Simulation summary

We ran r2SCAN+SOC on holes in Mg4Se3S (Pm-3m) and found that its thermoelectric power (TEP) at 900 K with doping of 1e+18 per cubic centimetre is 751 uV/K, its thermoelectric power (TEP) at 900 K with doping of 1e+19 per cubic centimetre is 553 uV/K, its thermoelectric power (TEP) at 900 K with doping of 1e+20 per cubic centimetre is 357 uV/K and its thermoelectric power (TEP) at 900 K with doping of 1e+21 per cubic centimetre is 183 uV/K. We ran PBEsol on PbHg2ZnTe4 (R3m) and found that its theoretical E_gap is 0.25 eV. When CsLiSnBr4Cl2 (C2) is calculated with PBEsol, the aggregate shear-wave velocity VS is 1.165 km/s and the θD^el is 119.1 K. When Cr_Sn in Ag₂BeSnSe₄ (I4̄, tetragonal) is calculated with r2SCAN+rVV10 with HSE06 band edges, the emission FWHM at 300 K for hole capture in charge state -1 is 0.26 eV. We ran r2SCAN on Ca₃ZnAl₃Ge₂ (P6̄2m, hexagonal) and found that its reflectance dip wavelength is 500 nm and its reflectance at the local minimum of the reflection spectrum is 56 %. We ran r2SCAN on Bi₂ZnF₁₁ (Ibam, orthorhombic) and found that its ρ × λ (worst axis) is 113 ×10⁻¹⁶ Ω m². When Ag₂CuAlF₆ (C2/m, monoclinic) is calculated with r2SCAN, the E_above_hull is 95 meV atom⁻¹, the cohesive energy of the solid is 4.11 eV atom⁻¹ and the volumetric mass density is 5.33 g/cm3. When Ru2Ag (P-6m2) is calculated with PBEsol+SOC, the net magnetic moment μ is 0.11 μB per atom. We ran r2SCAN with HSE06 band edges on V_Ag in silver metasilicate (P2₁2₁2₁, orthorhombic) (4a site (0.02, 0.09, 0.28), in equilibrium with the host's decomposition products) (remark: further charges may be stable) and found that its E_form (EF at midgap) is 0.75 eV. We ran PBEsol+D3 on AgGa₅S₄Se₄ (P4̄2m, tetragonal) (remark: doubtful: it includes the strain energy of another functional's geometry) and found that its formation energy from the elements is -0.59 eV atom⁻¹. When MgRhOsO6 (P42nm) is calculated with r2SCAN, the cohesion energy calculated with SO coupling is 5.02 eV atom⁻¹. We ran r2SCAN on Heusler Co₂MnGa (001) (remark: on the Co side of (001), O next to Co, H to Co and Mn) and found that its E_ads(dissociated H₂O, adjacent fragments, r2SCAN) is -1.53 eV. When Na₂OsO₄ (101̄0) (P6̄2m, hexagonal) (top layer O, then O and NaOs) is calculated with r2SCAN, the work function is 5.05 eV. When SrBiBS4 (C2/m) is calculated with r2SCAN+rVV10, the E_above_hull is 19 meV atom⁻¹, the cohesive energy of the solid is 4.36 eV atom⁻¹, the volumetric mass density is 4.49 g/cm3 and the heat of formation with spin-orbit effects included is -1.025 eV atom⁻¹. We ran r2SCAN+rVV10 on LiGeNbO₅ (P2₁/c, monoclinic) and found that its bulk modulus K is 100 GPa. When Ge₄Te₅ (P3̄m1, trigonal) is calculated with r2SCAN+D4, the volumetric mass density is 6.26 g/cm3, the energy above the lowest-energy combination of other phases is 33 meV atom⁻¹ and the total density of states (TDOS) at EF is 0.58 per eV per atom. We ran PET-OMat-S (machine-learned potential) on GeMo2SiSb2 (P-4m2) and found that its average volume per atom is 18.0 A^3/atom. When Ni2SiO4 (Pnma) is calculated with r2SCAN+U, the mean onsite force constant of the nickel atoms is 200 N/m, the mean onsite force constant of the silicon atoms is 706 N/m and the mean onsite force constant of the oxygen atoms is 292 N/m. We ran r2SCAN on CuZnRhF₆ (P4₂nm, tetragonal) and found that its E_above_hull is 97 meV atom⁻¹, its cohesive energy of the solid is 3.70 eV atom⁻¹ and its volumetric mass density is 5.31 g/cm3. When C₅N₄ (R3c, rhombohedral) is calculated with derived from diffusion Monte Carlo on cohesion (with LDA's fixed nodes) and from the RPA on formation and cohesion (on r2SCAN's orbitals), the RPA underestimate of E_coh is 0.29 eV atom⁻¹. We ran r2SCAN shifted to the HSE06 gap on Rb₄RhO₅ (I4, tetragonal) and found that its long-wavelength refractive index is 2.07, its ε∞ is 4.27, its refractive index at 589 nm is 2.51, its static electronic birefringence is 0.310, its birefringence Δn at 589 nm is 0.691 and its direct absorption onset at α = 1 μm⁻¹ is 2.12 eV. When Zr₂AlSe (Cmcm, orthorhombic) is calculated with r2SCAN, the imaginary part of the interband dielectric function at 0.5 eV is 22, the imaginary part of the interband dielectric function at 0.75 eV is 22, the imaginary part of the interband dielectric function at 1 eV is 20, the imaginary part of the interband dielectric function at 1.25 eV is 20, the imaginary part of the interband dielectric function at 1.5 eV is 19 and the imaginary part of the interband dielectric function at 2 eV is 16. We ran r2SCAN+U+rVV10 on VCl3 (P-1) and found that its in-plane conduction-band effective mass is 18 mₑ, its electron effective mass mn* (density of states) is 9.1 mₑ, its NC (300 K) is 6.9e+20 cm⁻³, its spacing of the two lowest conduction bands in the spin channel of the CBM is 0.00 eV, its valence-band hole effective mass is 8.5 mₑ and its mh* (∥ layers) is 7.8 mₑ. When a random substitutional alloy of BiSb₃GeTe₇ (P3̄m1, trigonal) is calculated with HSE06, the Ec(L) − E_VBM is 0.80 eV, the energy gap Eg from the VBM to the CB valley at k ≈ (0.34, 0, 0.32) is 0.87 eV and the energy gap Eg from the VBM to the CB valley at k ≈ (0, 0.15, 0.13) is 1.02 eV.